SrLa2S2F4 (space group I4/mmm), self-trapped hole by DFT-r2SCAN → polaron self-trapping energy 0.34 eV, height of the level above the top of the valence band 1.22 eV, lattice distortion energy 0.88 eV
monoclinic Ca$_{2}$Hf$_{3}$O$_{8}$ (space group C2/m), mobile electrons by r2SCAN + spin-orbit coupling → Seebeck coefficient at 900 K and a carrier concentration of 1e+18 cm⁻³ -682 μV/K, Seebeck coefficient at 900 K and a carrier concentration of 1e+19 cm⁻³ -484 μV/K, Seebeck coefficient at 900 K and a carrier concentration of 1e+20 cm⁻³ -292 μV/K, Seebeck coefficient at 900 K and a carrier concentration of 1e+21 cm⁻³ -137 μV/K
monoclinic KInSiSe$_{2}$S (space group C2/m) by r2SCAN+rVV10 shifted to the HSE06 gap → theoretical blueshift of the absorption onset from the bandgap 0.37 eV, photon energy hν at the 10 per micron onset of direct absorption 2.59 eV, optical absorption coefficient for vertical transitions at a wavelength of 589 nm 0.00 per μm, η$_{max}$ of an ideal 0.5 μm thick solar cell (direct transitions only) 13.2 %
cubic K$_{2}$S (potassium sulfide) (space group Fm-3m) by r2SCAN+rVV10 → K root mean square displacement (1D RMSD) at 0 K 0.065 angstrom, S root mean square displacement (1D RMSD) at 0 K 0.063 angstrom